Formula; Space group; System; expt.; Method; Remark; Result
InO3Sc(11-20) slab; R3m; 6.8 Å film; -; LDA; doubtful: it includes the strain energy of another functional's geometry; γ_surf 1.3 J/m²
4H-silicon carbide; P6_3mc; silicon antisite on the carbon site neighboring a nitrogen interstitial defect; -; HSE06; "Si_C–N_i(+3) can rearrange into a lower defect; Si_C–N_i can rearrange into a lower defect; N_i can rearrange into a lower defect"; complex binding energy for Si_C^1+ + N_i^2+ → (Si_C-N_i)^3+ (positive if bound) 2.98 eV
CaAl2Si2O7(OH)2·H2O; Cmcm; -; density = 3.09 g/cm³ (lawsonite, specific gravity); r²SCAN; -; "distance to the convex hull 0.0 meV atom⁻¹; cohesive energy (E_coh) 5.53 eV atom⁻¹; mass density 3.09 g/cc"
AgLa3SiTe7; P6_3; -; -; r2SCAN+rVV10; -; "bulk/shear modulus ratio 1.91; longitudinal sound velocity 3.53 km/s; transverse elastic wave velocity v_t 1.96 km/s; average elastic wave velocity v_m 2.19 km/s; θ_Debye 206 K; lower limit of lattice thermal conductivity 0.42 W/mK"
RbLaSe2; R-3m; -; -; M11; -; theoretical E_g 7.4 eV
Cs4Rb2ZnFeO5; Cm; -; -; r2SCAN+U; -; "distance to the convex hull 4 meV atom⁻¹; mass density 4.75 g/cc"
Ca4NPt2; I4/mmm; -; -; r²SCAN; -; "plasma frequency 2.84 eV; rms electron group velocity at E_F 4.10 ×10⁵ m/s; resistivity–mean free path product (ρλ) 29.3 ×10⁻¹⁶ Ω m²; minimum plasma frequency 1.93 eV; maximum plasma frequency 3.20 eV; resistivity scaling figure of merit ρλ for the best axis 24.0 ×10⁻¹⁶ Ω m²"
Ba4As2O(001) on top of cubic ZnS(110); -; -; -; r2SCAN+rVV10 with HSE06 band edges; -; "barrier height for holes going from Ba4As2O to ZnS 1.40 eV; barrier height for electrons going from ZnS to Ba4As2O -0.876 eV"
Al2SiU; P4/mmm; -; -; r²SCAN; -; "R(450 nm) 53 %; R(550 nm) 58 %; R(633 nm) 57 %; R(650 nm) 59 %"
AsN2SbTi4; P-6m2; -; -; r²SCAN; -; electronic density of states N(E_F) with SO coupling 0.51 per eV per atom
Cr8Cu3MnSe16; R3m; -; -; r²SCAN; -; "fractional change in magnetic moment per fractional change in volume 0.51; B 78.2 GPa"
RbSm2CuSe4; Cmcm; -; -; HSE06; -; "mass density 5.75 g/cc; ΔE vs. competing phases -23 meV atom⁻¹"